First-principles data

r2SCAN+rVV10 gives Sn2TeS2 (Ama2) (remark: without scattering by electrons; metallic, and in good metals electrons carry most of the heat; the lattice part leaves out scattering by electrons, so may be too high) a lattice thermal conductivity along a at 300 K by the Boltzmann equation in r2SCAN of 0.86 W/(m K), a lattice thermal conductivity along b at 300 K by the Boltzmann equation in r2SCAN of 0.48 W/(m K), a lattice thermal conductivity along c at 300 K by the Boltzmann equation in r2SCAN of 0.51 W/(m K), a mean lattice thermal conductivity with one isotope of each element at 300 K by the Boltzmann equation in r2SCAN of 0.62 W/(m K) and a lattice thermal conductivity in its best direction at 300 K by the Boltzmann equation in r2SCAN of 0.86 W/(m K).
r²SCAN gives Cu2ZnSnSeS3 (Cm) a lattice thermal conductivity along a at 300 K by the Boltzmann equation in r2SCAN of 9.03 W/(m K), a lattice thermal conductivity along b at 300 K by the Boltzmann equation in r2SCAN of 7.66 W/(m K), a lattice thermal conductivity along c at 300 K by the Boltzmann equation in r2SCAN of 7.82 W/(m K), a free path beyond which half of the heat is carried at 300 K by the Boltzmann equation in r2SCAN of 208.2 nm, a mean lattice thermal conductivity with one isotope of each element at 300 K by the Boltzmann equation in r2SCAN of 8.01 W/(m K) and a share of the heat-carrying phonons' scattering that is by four-phonon collisions at 300 K by the Boltzmann equation in r2SCAN of 16.0 %.
r²SCAN predicts that BeB2C2 (Pmmn) has a lattice thermal conductivity along a at 300 K by the Boltzmann equation in r2SCAN of 164.16 W/(m K), a lattice thermal conductivity along b at 300 K by the Boltzmann equation in r2SCAN of 42.71 W/(m K), a lattice thermal conductivity along c at 300 K by the Boltzmann equation in r2SCAN of 159.64 W/(m K), a free path beyond which half of the heat is carried at 300 K by the Boltzmann equation in r2SCAN of 175.3 nm, a mean lattice thermal conductivity with one isotope of each element at 300 K by the Boltzmann equation in r2SCAN of 130.45 W/(m K) and a share of the heat-carrying phonons' scattering that is by four-phonon collisions at 300 K by the Boltzmann equation in r2SCAN of 3.6 %.
r2SCAN+rVV10 gives In2MgSe2S2 (R-3m) a lattice thermal conductivity along a at 300 K by the Boltzmann equation in r2SCAN of 11.11 W/(m K), a lattice thermal conductivity along b at 300 K by the Boltzmann equation in r2SCAN of 11.11 W/(m K), a lattice thermal conductivity along c at 300 K by the Boltzmann equation in r2SCAN of 1.63 W/(m K), a free path beyond which half of the heat is carried at 300 K by the Boltzmann equation in r2SCAN of 56.1 nm, a mean lattice thermal conductivity with one isotope of each element at 300 K by the Boltzmann equation in r2SCAN of 8.10 W/(m K) and a share of the heat-carrying phonons' scattering that is by four-phonon collisions at 300 K by the Boltzmann equation in r2SCAN of 13.7 %.